Q: What does PBE force theorem, Monte Carlo give for NiAs-type MnAs (transition: Curie)?
A: The magnetic ordering temperature T_C (force theorem) is 544 K.
When MnAs (P63/mmc) is measured, the Curie temperature is 318 K (on heating).

Task: estimate the PBE force theorem, Monte Carlo result for Cs4CaCr3I12 in Im-3, no. 204 (transition: Curie).
Answer: magnetic ordering temperature T_C (force theorem) 263 K

Q: What does PBE force theorem, Monte Carlo give for Co5H in P-1, no. 2 (transition: Curie)?
A: The magnetic ordering temperature T_C (force theorem) is 1271 K.

Q: What does PBE force theorem, Monte Carlo give for Mn3FeSb4 in Cmce, no. 64 (transition: Curie)?
A: The magnetic ordering temperature T_C (force theorem) is 371 K.